DFT results

formula, symmetry, theory, unit cell volume (Z = 2) [Å³]
Sr3Mg3Al8, Immm, r²SCAN, 658.8